First-principles data

r2SCAN predicts that Sr6BiO8 [Fm-3m] has a net spin moment with SOC of 0.53 μB per formula unit.
r2SCAN gives Ga₃Mg₄Pd₂ [C2/m] an elastic modulus c46 of -16.8 GPa.
r2SCAN with HSE06 band edges gives a vacant Mg site in CaMgP₂O₇ (calcium magnesium pyrophosphate) [P1̄] (under the most favorable growth conditions for the defect) an E_form (E_F at midgap) of -0.12 eV.
r2SCAN+U predicts that the (100) face of MgO₇V₃ [Pnma] (top layer Mg, then 2 O, O and 2 V) has a magnetization integrated within the sphere around each topmost V atom of 0.75 μB.